Simulation summary

r2SCAN meta-GGA gives the (031) face of Sc₃Se in Pnma (remark: on (031), with the saddle 0.70 eV below the gas) a DFT-r2SCAN reaction barrier for NH₃ dissociation starting from the free molecule and clean surface of 0.00 eV.